YNiAg (space group Cmcm) / DFT-r2SCAN / volume of the conventional unit cell (12 atoms) 225.1 Å³ / volume per atom 18.76 Å³
Cs2OsO4 (space group I-42m) / DFT-r2SCAN / unit cell volume 401.3 Å³ / number of atoms in the cell 14